Simulation summary

## FeSbO2At [P21/m]
r2SCAN+rVV10 results
max. atomic-sphere spin moment m_s: 3.25 μ_B